At the r²SCAN level, TlAsO2 [Cc] shows a unit cell volume (16 atoms) of 312.0 Å³. At the PBEsol level, PbSiCSn [#25] shows a unit cell volume (Z = 2) of 169.0 Å³. At the PBEsol level, ReNaF<sub>6</sub> [#225] shows a unit cell volume of 587.1 Å³ and a number of formula units Z of 4. According to r²SCAN, YAgS<sub>2</sub> [#166] has a unit cell volume (hexagonal axes, Z = 3) of 256.9 Å³. At the r²SCAN level, Al<sub>3</sub>GaPt<sub>2</sub>PbO<sub>11</sub> [#186] shows a unit cell volume of 379.1 Å³ and a number of formula units Z of 2. At the LDA level, ordered Sn<sub>0.25</sub>Si<sub>0.25</sub>Ge<sub>0.5</sub> [#115] shows a unit cell volume of 94.69 Å³ and a number of atoms in the cell of 4. According to r²SCAN, PbSnSi<sub>4</sub>C<sub>5</sub>Ge [#8] has a unit cell volume (Z = 2) of 332.2 Å³ and a volume per atom of 13.84 Å³. According to PBEsol, η-AuSn4 [Ccce] has a unit cell volume of 498.0 Å³, a number of formula units Z of 4 and a volume per atom of 24.90 Å³. At the r2SCAN+D3(BJ) level, BiAt<sub>3</sub> [#148] shows a unit cell volume (hexagonal axes, Z = 6) of 1105 Å³ and a volume per atom of 46.04 Å³. At the PBEsol level, Sr2CuO2Cl [R-3m] shows a unit cell volume (hexagonal axes) of 373.0 Å³ and a number of atoms in the cell of 18. According to BEEF-vdW, Cu<sub>3</sub>Ti [#221] has a unit cell volume (Z = 1) of 55.32 Å³. At the Stillinger-Weber (force field) level, HgCdSeTe [#119] shows a unit cell volume of 984.9 Å³, a number of formula units Z of 8 and a volume per atom of 30.78 Å³. According to PBE, PdCo<sub>2</sub>RuSi<sub>8</sub> [#123] has a unit cell volume of 170.2 Å³ and a number of atoms in the cell of 12. At the BEEF-vdW level, CuS [C2/c] (remark: doubtful: it relaxed to a cell whose proportions differ from the given one's by over 8%) shows a unit cell volume of 141.1 Å³, a number of formula units Z of 4 and a volume per atom of 17.64 Å³. At the LDA level, SnSTe [R3m] shows a unit cell volume (hexagonal axes) of 226.2 Å³ and a number of formula units Z of 3. At the MACE-MPA-0 (machine-learned potential) level, Hf<sub>4</sub>PbSnBa<sub>2</sub>O<sub>12</sub> [#25] shows a unit cell volume of 295.2 Å³, a number of atoms in the cell of 20 and a volume per atom of 14.76 Å³.